[DFT (r2SCAN)] triclinic BeCu2GeTe3Se [P1]: avg. distance from Se to its 4 NNs = 2.387 Å